First-principles data

- osmium(VI) fluoride (P-31m, trigonal): rev-vdW-DF2 (remark: another spin order may be lower) total magnetic moment 2.00 μB/formula unit